DFT results

compound	theory	remark	calculated energy gap including band tails [eV]
melt-quenched amorphous (Ta2O5)0.294(SiO2)0.529(Sc2O3)0.176	HSE06	a learned potential made the glass	5.030
melt-quenched amorphous Al0.58Si0.42O1.16N0.366	HSE06	a learned potential made the glass	4.363